{"formula": "YCrS3", "sg": "#62", "xc": "HSE06", "calculated least direct gap [eV]": 1.16}
{"formula": "MgCd4O5", "sg": "#87", "xc": "HSE06", "calculated least direct gap [eV]": 2.59, "calculated band gap with spin-orbit coupling [eV]": 1.33}
{"formula": "CrVSe3", "sg": "#11", "xc": "HSE06", "calculated least direct gap [eV]": 1.02}
{"formula": "CoNb2O6", "sg": "C2/m", "xc": "HSE06", "calculated least direct gap [eV]": 4.17}